First-principles data

rev-vdW-DF2 gives Dy(OH)2Cl in P21/m a volume of the conventional unit cell (Z = 2) of 140.9 Å³.

GGA-PBE gives rhombohedral KNbO3 in R3m a volume of the conventional unit cell (hexagonal axes) of 200.8 Å³ and a number of atoms in the cell of 15.

SevenNet-l3i5 (machine-learned potential) predicts that K$_2$SCl$_4$ in I4/mmm, tetragonal has a volume of the conventional unit cell of 427.7 Å³, a number of formula units Z of 2 and a volume per atom of 30.55 Å³.

r²SCAN predicts that the cesium rubidium potassium chloride CsRbK$_4$Cl$_6$ in C2/m, monoclinic has a volume of the conventional unit cell (24 atoms) of 809.0 Å³.

r²SCAN+rVV10 predicts that OsC3O3Cl2 in C2/m has a volume of the conventional unit cell (Z = 4) of 640.1 Å³ and a volume per atom of 17.78 Å³.

GGA-PBEsol predicts that the zinc tantalum oxide ZnTa$_2$O$_6$ in Imm2, orthorhombic has a volume of the conventional unit cell (Z = 2) of 216.4 Å³.

r²SCAN gives Sn2S in Imma a volume of the conventional unit cell (Z = 4) of 417.1 Å³ and a volume per atom of 34.76 Å³.

PET-OMAD-S (machine-learned potential) gives the Hf-Zr-Zn compound HfZrZn$_2$ in P4/mmm, tetragonal a volume of the conventional unit cell of 70.40 Å³ and a number of formula units Z of 1.

r²SCAN+rVV10 gives Mn2HfS6 in P-3m1 a volume of the conventional unit cell of 176.5 Å³ and a number of atoms in the cell of 9.

r²SCAN gives the La-Cu-Al compound La$_2$Cu$_3$Al in P6$_3$/mmc, hexagonal a volume of the conventional unit cell (Z = 2) of 232.7 Å³.

r²SCAN+D3(BJ)-ATM gives SbGaSe$_2$Te in R3m, rhombohedral a volume of the conventional unit cell (hexagonal axes) of 391.1 Å³ and a number of formula units Z of 3.

r²SCAN+rVV10 gives Ag$_2$ScSbO$_5$ in P-1, triclinic a volume of the conventional unit cell (Z = 4) of 501.8 Å³ and a volume per atom of 13.94 Å³.

rev-vdW-DF2 predicts that hexagonal LaBr$_3$ has a volume of the conventional unit cell of 245.9 Å³ and a number of formula units Z of 2.

r²SCAN gives Ruddlesden–Popper Sr$_3$Zr$_2$O$_7$ in Cmc2$_1$, orthorhombic a volume of the conventional unit cell of 710.4 Å³ and a number of formula units Z of 4.

r²SCAN gives NaLiAgSb in F-43m a volume of the conventional unit cell of 319.3 Å³, a number of formula units Z of 4 and a volume per atom of 19.96 Å³.

GGA-PBEsol predicts that the niobium cobalt platinum silicide Nb$_3$Co$_2$PtSi$_3$ in P3m1, trigonal has a volume of the conventional unit cell (Z = 1) of 140.5 Å³.